Computed values

| Crystal | Symmetry | Theory | Volume of the conventional unit cell [Å³] | Number of formula units Z |
|---|---|---|---|---|
| Zr4C2SbTe | #187 | PBEsol | 140.6 | 1 |